Simulation summary

Formula  Space group  Method  Result
NpScPmO$_{6}$  P$\bar{3}$1c  r2SCAN shifted to the HSE06 gap  refractive index at 589 nm (across c) 2.14; refractive index at 589 nm (along c) 1.99
C$_{10}$H$_{18}$Cl$_{4}$CuN$_{4}$  P$\bar{1}$  r2SCAN+rVV10 shifted to the HSE06 gap  refractive index at 589 nm (at 29° from c) 1.64; refractive index at 589 nm (nearly perpendicular to the ac plane) 1.74; refractive index at 589 nm (at 34° from a) 1.77
Na2SnGeO4  Pmn21  r2SCAN shifted to the HSE06 gap  refractive index at 589 nm (along a) 2.09; refractive index at 589 nm (along b) 1.90; refractive index at 589 nm (along c) 1.93
PtCdCuO$_{4}$  Imma  r2SCAN shifted to the HSE06 gap  refractive index at 589 nm (along a) 2.48; refractive index at 589 nm (along b) 2.58; refractive index at 589 nm (along c) 2.42
MnRb$_{4}$Br$_{6}$  R$\bar{3}$c  r2SCAN+U+rVV10 shifted to the HSE06 gap  refractive index at 589 nm (across c) 1.73; refractive index at 589 nm (along c) 1.74
Cs2CeI2Br4  I4/mmm  r2SCAN+rVV10 shifted to the HSE06 gap  refractive index at 589 nm (across c) 2.07; refractive index at 589 nm (along c) 2.24
C$_{14}$H$_{26}$N$_{2}$O$_{10}$  P1  r2SCAN+rVV10 shifted to the HSE06 gap  refractive index at 589 nm (nearly perpendicular to the ac plane) 1.52; refractive index at 589 nm (nearly perpendicular to the bc plane) 1.61; refractive index at 589 nm (at 4° from c) 1.65
TiTe$_{5}$  Cm  r2SCAN+rVV10 shifted to the HSE06 gap  refractive index at 589 nm (at 4° from a) 3.46; refractive index at 589 nm (along b) 3.61; refractive index at 589 nm (nearly perpendicular to the ab plane) 3.99
SrCa3U2N6  C2/m  r2SCAN shifted to the HSE06 gap  refractive index at 589 nm (at 8° from c) 2.46; refractive index at 589 nm (at 3° from b) 2.60; refractive index at 589 nm (nearly perpendicular to the bc plane) 2.73
Cd$_{2}$Ag$_{2}$KF$_{7}$  Imm2  r2SCAN shifted to the HSE06 gap  refractive index at 589 nm (along a) 1.59; refractive index at 589 nm (along b) 1.57; refractive index at 589 nm (along c) 1.61
VCaBaF$_{7}$  P2$_{1}$/c  r2SCAN+U shifted to the HSE06 gap  refractive index at 589 nm (at 21° from a) 1.52; refractive index at 589 nm (along b) 1.53; refractive index at 589 nm (at 23° from c) 1.54
Mo$_{2}$MgO$_{4}$  Cm  r2SCAN+U shifted to the HSE06 gap  refractive index at 589 nm (at 11° from c) 2.34; refractive index at 589 nm (along b) 2.38; refractive index at 589 nm (at 19° from a) 2.47
NiTi4O4(PO4)4  P21/c  r2SCAN+U shifted to the HSE06 gap  refractive index at 589 nm (along b) 1.94; refractive index at 589 nm (nearly perpendicular to the ab plane) 1.98; refractive index at 589 nm (at 6° from a) 2.06
BiY$_{2}$Cs$_{3}$Se$_{6}$  C2/m  r2SCAN+rVV10 shifted to the HSE06 gap  refractive index at 589 nm (perpendicular to the ab plane) 2.52; refractive index at 589 nm (along b) 2.69; refractive index at 589 nm (along a) 2.70
ZrCu$_{3}$Fr$_{2}$F$_{12}$  R$\bar{3}$m  r2SCAN shifted to the HSE06 gap  refractive index at 589 nm (across c) 1.54; refractive index at 589 nm (along c) 1.47
HfNiAsO$_{6}$  P4$_{2}$nm  r2SCAN+U shifted to the HSE06 gap  refractive index at 589 nm (across c) 2.84; refractive index at 589 nm (along c) 3.09
ZnCuBr$_{4}$  I$\bar{4}$  r2SCAN+rVV10 shifted to the HSE06 gap  refractive index at 589 nm (across c) 2.47; refractive index at 589 nm (along c) 2.38
KSc(C2O4)2·2H2O  P6222  r2SCAN+rVV10 shifted to the HSE06 gap  refractive index at 589 nm (across c) 1.57; refractive index at 589 nm (along c) 1.55
NaFrPo  P4/nmm  r2SCAN shifted to the HSE06 gap+SOC  refractive index at 589 nm (across c) 2.51; refractive index at 589 nm (along c) 2.55
Cd$_{2}$K$_{3}$RbH$_{8}$  P$\bar{3}$m1  r2SCAN shifted to the HSE06 gap  refractive index at 589 nm (across c) 1.72; refractive index at 589 nm (along c) 1.75
Cu$_{2}$DyGdO$_{2}$Se$_{2}$  P4mm  r2SCAN shifted to the HSE06 gap  refractive index at 589 nm (across c) 2.85; refractive index at 589 nm (along c) 2.71
Sr3PtP2  Pnma  r2SCAN+rVV10 shifted to the HSE06 gap  refractive index at 589 nm (along a) 3.96; refractive index at 589 nm (along b) 3.35; refractive index at 589 nm (along c) 3.62
In4Se3  Pnnm  r2SCAN+rVV10 shifted to the HSE06 gap  refractive index at 589 nm (along a) 4.46; refractive index at 589 nm (along b) 4.17; refractive index at 589 nm (along c) 3.90
CsTlSO4  Cmcm  r2SCAN shifted to the HSE06 gap  refractive index at 589 nm (along a) 1.74; refractive index at 589 nm (along b) 1.76; refractive index at 589 nm (along c) 1.76
C$_{18}$H$_{22}$N$_{2}$O$_{6}$  C2  r2SCAN+rVV10 shifted to the HSE06 gap  refractive index at 589 nm (along b) 1.57; refractive index at 589 nm (at 31° from a) 1.67; refractive index at 589 nm (at 52° from c) 2.29
Al$_{2}$K$_{2}$As$_{2}$O$_{7}$  P$\bar{3}$m1  r2SCAN shifted to the HSE06 gap  refractive index at 589 nm (across c) 1.71; refractive index at 589 nm (along c) 1.65
TlSrUCl6  P-31c  r2SCAN+U shifted to the HSE06 gap  refractive index at 589 nm (across c) 1.79; refractive index at 589 nm (along c) 1.75
SrGeAs$_{2}$  I$\bar{4}$2d  r2SCAN+rVV10 shifted to the HSE06 gap  refractive index at 589 nm (across c) 4.32; refractive index at 589 nm (along c) 3.93
TiOF$_{2}$ (titanyl fluoride)  C222$_{1}$  r2SCAN shifted to the HSE06 gap  refractive index at 589 nm (along a) 1.88; refractive index at 589 nm (along b) 1.89; refractive index at 589 nm (along c) 2.02
HfRa$_{2}$Se$_{2}$S$_{2}$  I4/mmm  r2SCAN+rVV10 shifted to the HSE06 gap  refractive index at 589 nm (across c) 2.81; refractive index at 589 nm (along c) 2.80
CdMgCs$_{2}$As$_{2}$  P$\bar{4}$m2  r2SCAN+rVV10 shifted to the HSE06 gap  refractive index at 589 nm (across c) 3.25; refractive index at 589 nm (along c) 3.05
YScGeO5  C2/c  r2SCAN shifted to the HSE06 gap  refractive index at 589 nm (nearly perpendicular to the bc plane) 1.87; refractive index at 589 nm (at 6° from c) 1.92; refractive index at 589 nm (along b) 1.96